Computed values

| Formula | Symmetry | Method | Directionally averaged resistivity–mean free path product [10⁻¹⁶ Ω m²] | Basal-plane resistivity scaling figure of merit (ρ_0λ) [10⁻¹⁶ Ω m²] | Product of resistivity and electron mean free path along the c direction [10⁻¹⁶ Ω m²] | ν (Hill average) | Longitudinal wave velocity of the polycrystalline aggregate [km s⁻¹] | S-wave velocity of the polycrystalline material [km s⁻¹] |
|---|---|---|---|---|---|---|---|---|
| Au2AgIn | I4/mmm | DFT-PBEsol | 8.496 | 8.506 | 8.477 | 0.420 | 3.302 | 1.228 |